Calculated properties

Cr4RhPd (space group F-43m, cubic); r2SCAN meta-GGA; Vzz at the Cr nucleus -1.45 ×10²¹ V/m²; electric field gradient asymmetry η at the chromium nucleus 0.46; magnitude of the Cr quadrupole coupling constant 5.25 MHz; highest Cr NQR frequency 2.72 MHz; Vzz at the Rh nucleus -2.62 ×10²¹ V/m²; electric field gradient asymmetry η at the rhodium nucleus 0.94